Simulation summary

- Zr₂TaZn₆ intermetallic (P6/mmm): r2SCAN colour CIELAB (L*) 76, colour CIELAB (a*) 2, colour CIELAB (b*) 4, colour CIELAB (C*) 5
- Bi2GeO5 (Cmc21): PBEsol energy of formation -1.47 eV per atom
- NiPt5 (Cmmm): r2SCAN net moment 0.36 μB per atom
- Na2TlAgCl6 (R3): r²SCAN+rVV10 electron density of states mass 0.62 m_e, effective density of conduction states at 300 K 1.2e+19 per cm³, distance to the next conduction band 4.19 eV, hole mass 2.2 m_e, hole density of states mass 6.6 m_e, effective density of valence states at 300 K 4.3e+20 per cm³
- CoV₅O₁₂ (cobalt vanadium oxide) (P1): r²SCAN+U and HSE06 (remark: signs depend on the cell's orientation) piezoelectric stress coefficient (e21) 0.12 C/m², piezoelectric stress coefficient (e22) 0.59 C/m², piezoelectric stress coefficient (e23) 0.03 C/m², piezoelectric stress coefficient (e24) -0.08 C/m², piezoelectric stress coefficient (e25) 0.04 C/m², piezoelectric stress coefficient (e26) 0.18 C/m²
- NbCu₃S₃Se (R3m), arsenic on the selenium site, 1 in every 4 substituted: HSE06 calculated widest gap near the Fermi level 2.156 eV, calculated gap between filled and empty levels 0.000 eV
- NiCu₂Al₃ intermetallic (P4/mmm): r2SCAN mean Bader charge (Ni) -2.00 e, mean Bader charge (Cu) -1.47 e, mean Bader charge (Al) 1.64 e
- Cs2NbTeS2 (C2/m): r²SCAN+rVV10 electrons per atom (filled shells, Cs 5p) 6.0, band centre from the valence band top (filled shells, Cs 5p) -8.79 eV, electrons per atom (filled shells, Nb 4d) 4.0, electrons per atom (filled shells, Te 5s) 1.8, band centre from the valence band top (filled shells, Te 5s) -10.43 eV, electrons per atom (filled shells, Te 5p) 4.8
- Hf4AuGeN2 (P-6m2): LDA density of states within about 0.2 eV of the Fermi level 0.367 states/eV per atom
- Mg₃ZnO₄ (magnesium zinc oxide) (R-3m): LDA energy of formation -2.90 eV per atom
- CdNaPO₄ (I-4), (100) plane strained biaxially by +1.5%: PBEsol static permittivity 6.0
- Cs₂CuAuCl₆ (cesium copper gold chloride) (I4/mmm): r²SCAN+rVV10 shifted to the HSE06 gap refractive index at long wavelengths 3.24, electronic permittivity 10.5, birefringence at long wavelengths 1.799, birefringence at 589 nm 1.069, onset of direct absorption at 1 per μm 0.88 eV, calculated onset above band gap 0.04 eV
- GdYO₂ (gadolinium yttrium oxide) (P6₃/mmc): r2SCAN mean Bader basin volume (Gd) 28.4 Å³, mean Bader basin volume (Y) 13.1 Å³, mean Bader basin volume (O) 15.9 Å³
- ScPd₈Sn₂ intermetallic (Immm): r2SCAN states at the Fermi level 0.33 per eV per atom
- MoRbCsSeS₂ (C2/m): r²SCAN+rVV10 energy above hull 31 meV/atom, cohesive energy 3.87 eV/atom, density 3.83 g/cm³
- Y₃O (yttrium oxide) (P6₃22): r2SCAN resistivity at 300 K 98.2 μΩ cm